Calculated properties

[r2SCAN meta-GGA] MnFePtNi intermetallic [Cmmm] (remark: another spin order may be lower): magnetic moment = 7.83 μB/formula unit